Computed values

## Na2AgAsSeS3 (Cm)
DFT-r2SCAN results
conduction-band effective mass: 0.56 m_e

## MgPd2Zn3 (P6/mmm)
DFT-r2SCAN results
300 K lattice-scattering resistivity in the basal plane: 15.00 uOhm cm
300 K lattice-scattering resistivity along c: 5.924 uOhm cm
electron-phonon coupling parameter: 0.411
electron mean free path λ (300 K): 12.71 nm